First-principles data

Task: estimate the r2SCAN result for the calcium rhodium nickel germanide CaRhNiGe2 in I-4m2.
Answer: density of states N(E) averaged over approximately EF ± 0.2 eV 0.593 states/eV per atom

Q: What does r2SCAN+SOC give for YZrCu2Al2 intermetallic in P-6m2 (using the YZrCu2Ga2 cell parameters)?
A: The density of states N(E) averaged over approximately EF ± 0.2 eV is 0.817 states/eV per atom.

Q: What does r2SCAN+SOC give for ZrNbBi intermetallic in I4/mmm?
A: The density of states N(E) averaged over approximately EF ± 0.2 eV is 0.549 states/eV per atom.

Task: estimate the HISS+SOC result for MoPtTi intermetallic in Cmmm.
Answer: density of states N(E) averaged over approximately EF ± 0.2 eV 0.636 states/eV per atom

Task: estimate the HSEsol result for Ir3Co4 intermetallic in R3m (uniaxially strained by +2% along [1-100]).
Answer: density of states N(E) averaged over approximately EF ± 0.2 eV 0.418 states/eV per atom, spin polarisation in the vicinity of the Fermi level -13.61 % and largest on-site spin moment 2.202 μ_B

Q: What does LDA give for TiSnSe2Te2 in C2/m (using the HfSnSe2Te2 cell parameters)?
A: The density of states N(E) averaged over approximately EF ± 0.2 eV is 0.510 states/eV per atom.

Q: What does r2SCAN give for the zirconium aluminum nitride Zr3AlN in Cmcm (uniaxially strained by +1% along [010])?
A: The density of states N(E) averaged over approximately EF ± 0.2 eV is 0.530 states/eV per atom, the strain energy is 0.968 meV per atom and the uniaxial stress (tension positive) is 1.720 GPa.

Task: estimate the PBEsol result for Hf3Pd5 intermetallic in P4/mmm.
Answer: density of states N(E) averaged over approximately EF ± 0.2 eV 0.492 states/eV per atom, Hill shear modulus 56.72 GPa, Hill Young's modulus EH 153.7 GPa, c11 220.8 GPa, c12 177.0 GPa and c13 126.8 GPa